Computed values

r2SCAN+D3(BJ) predicts that rhombohedral Sb2Se2Te (space group R3m, #160) has a unit cell volume (hexagonal axes, Z = 3) of 431.9 Å³ and a volume per atom of 28.80 Å³.